DFT results

* Sr2ZnAsP (Cmc21), holes: HSE06 + SOC Seebeck coefficient (1e+18 cm⁻³ doping, 900 K) 614 μV K⁻¹, Seebeck coefficient (1e+19 cm⁻³ doping, 900 K) 418 μV K⁻¹, Seebeck coefficient (1e+20 cm⁻³ doping, 900 K) 236 μV K⁻¹, Seebeck coefficient (1e+21 cm⁻³ doping, 900 K) 100 μV K⁻¹
* CaRhF₆ (R-3), (2-1-16) surface plane: r²SCAN surface energy σ 0.45 J m-2
* CeHg4Pb (P6/mmm): r²SCAN saturation magnetic polarisation J_s 0.093 T
* YCuO₃ (P-4m2): r2SCAN+U atomic volume 12.1 Å3/atom
* SrZrSbAsO8 (Cm): HSE06+BSE lowest direct exciton binding energy 1.367 eV, optical gap (lowest bright exciton) 3.415 eV, n(589 nm) with excitonic effects 1.902
* BaMo₄O₈(PO₄)₂ (I-42m), C replacing O, lattice site 8i, frac. coords [0.13, 0.13, 0.59]: r2SCAN with HSE06 band edges (remark: further charges may be stable) zero-phonon line for hole capture in charge state -1 2.26 eV, E_rel (h⁺ capture at q = -1) 0.98 eV, mean phonon energy ħω for hole capture at q = -1 66 meV, lower bound on the HR factor for hole capture at charge -1 14.8, classical barrier for nonradiative hole capture in charge state -1 0.41 eV, PL band maximum ħω_max for radiative capture of a VBM hole in charge state -1 1.27 eV
* Co₇Ni₂ (P-31m): r²SCAN shortest Co–Co distance 2.46 Å, Co–Ni nearest-neighbor distance 2.47 Å
* Sr2YScS4 (P2/m): r²SCAN mean Bader atomic volume of strontium 18.3 Å^3, mean Bader atomic volume of yttrium 15.2 Å^3, mean Bader atomic volume of scandium 11.8 Å^3, mean Bader atomic volume of sulfur 29.8 Å^3
* Mg2Cd3TeS4 (I-4m2), Te vacancy, in the growth that favours it most: r2SCAN+rVV10 with HSE06 band edges defect formation energy ΔH_D,q (q = +2, E_F = E_V) 0.28 eV, defect formation energy ΔH_D,q (q = +1, E_F = E_V) 0.90 eV, defect formation energy ΔH_D,q (q = 0, E_F = E_V) 1.12 eV, defect formation energy ΔH_D,q (q = -1, E_F = E_V) 2.19 eV, defect formation energy ΔH_D,q (q = -2, E_F = E_V) 3.66 eV
* Ca₂InSbO₆ (C2/m): r2SCAN + SOC magnitude of the valence-band spin splitting 0.00 meV, valence-band linear Rashba/Dresselhaus spin-splitting coefficient 0.00 eV Å, SOC-induced conduction-band spin splitting 0.00 meV, conduction-band spin-splitting constant α 0.00 eV Å
* Ba₂Co₂Ge₂N (P-1): r²SCAN formation energy -0.50 eV/atom
* Zr₃BN (Cmcm): phonons alone in r2SCAN, at 300 K conduction-electron mean free path at room temperature calculated with r2SCAN plus any correction for spin-orbit interaction 3.3 nm, phonon contribution to the electrical resistivity at room temperature 59.66 micro-ohm cm
* V₃GaC₂ (P6₃/mmc): r²SCAN density 6.31 g/cm3, ΔE vs. competing phases -4 meV atom⁻¹, cohesive energy 5.95 eV/atom, density of states at the Fermi level 0.57 per eV per atom
* Y3PdTe2 (C2/m): r2SCAN+rVV10 DOS at E_F 0.56 per eV per atom
* ordered Zr₀.₅Ti₀.₅N (C2): RPA@r2SCAN formation energy -1.76 eV/atom
* SNF3 (Pnma), at 4 GPa: HSE06+BSE lowest direct exciton binding energy 2.659 eV, optical gap (lowest bright exciton) 3.764 eV, n(589 nm) with excitonic effects 1.648